Computed values

- ZrNbAl4 [No. 216]: r2SCAN EFG Vzz (Zr) 0.00 ×10²¹ V/m², EFG Vzz (Nb) 0.00 ×10²¹ V/m², EFG Vzz (Al) 0.32 ×10²¹ V/m², asymmetry parameter of the electric field gradient at Al 0.00, Al quadrupolar coupling magnitude 1.13 MHz, highest-frequency Al NQR line 0.339 MHz
- Tl2ZrI2Br4 [No. 12]: r2SCAN+rVV10 EFG Vzz (I) 14.6 ×10²¹ V/m², asymmetry parameter of the electric field gradient at I 0.08, I quadrupolar coupling magnitude 243 MHz, highest-frequency I NQR line 72.8 MHz, EFG Vzz (Br) 8.51 ×10²¹ V/m², asymmetry parameter of the electric field gradient at Br 0.28
- SrPdGe2Si [I4mm]: r2SCAN EFG Vzz (Si) -3.04 ×10²¹ V/m², asymmetry parameter of the electric field gradient at Si 0.00
- C4H18Cl6Hg3N2O2S2 [No. 2]: r2SCAN+rVV10 EFG Vzz (N) 2.21 ×10²¹ V/m², asymmetry parameter of the electric field gradient at N 0.35, N quadrupolar coupling magnitude 1.09 MHz, highest-frequency N NQR line 0.915 MHz, EFG Vzz (O) -13.6 ×10²¹ V/m², asymmetry parameter of the electric field gradient at O 0.80